Task: estimate the DFT-r2SCAN result for Ca8IrSn2 intermetallic (No. 12).
Answer: CIELAB lightness L* 75, CIELAB a* -1, b* -2 and C* value in CIELAB color space 2

Q: What does DFT-r2SCAN give for La2Cu2Ag3 intermetallic (No. 12)?
A: The CIELAB lightness L* is 80, the CIELAB a* is -2, the b* is 7 and the C* value in CIELAB color space is 7.

Task: estimate the DFT-r2SCAN result for Pt12In3Sn intermetallic (No. 123).
Answer: CIELAB lightness L* 85, CIELAB a* -3, b* 5 and C* value in CIELAB color space 6

Q: What does DFT-r2SCAN give for Ni8As (nickel arsenide) (No. 139)?
A: The CIELAB lightness L* is 85, the CIELAB a* is -1, the b* is 4 and the C* value in CIELAB color space is 4.